Simulation summary

Calculations on orthorhombic manganese(II) orthogermanate (Pnma) with r²SCAN+U yield a magnetic moment of 0.00 μB per formula unit.

With r²SCAN+rVV10, we obtain for monoclinic Ag3 Br6 Lu1 (P2/c) a magnetic moment of 0.00 μB per formula unit.

With DFT-PBE, we obtain for hexagonal Ba1 Ni10 Zr1 (P6/mmm) (remark: another spin order may be lower) a magnetic moment of 3.00 μB per formula unit.

Calculations on rhombohedral Fe1 Se5 Zn4 (R3m) with DFT-r2SCAN yield a magnetic moment of 0.00 μB per formula unit.

Calculations on tetragonal In1 P1 S4 (I$\bar{4}$) with DFT-r2SCAN yield a magnetic moment of 0.00 μB per formula unit.

With DFT-r2SCAN, we obtain for rhombohedral B4 Hf1 N1 Sc2 (R$\bar{3}$m) a magnetic moment of 0.00 μB per formula unit.

With DFT-r2SCAN, we obtain for antifluorite dirubidium telluride a magnetic moment of 0.00 μB per formula unit.

With DFT-PBE, we obtain for rhombohedral scandium chromite (R3c) a magnetic moment of 0.00 μB per formula unit.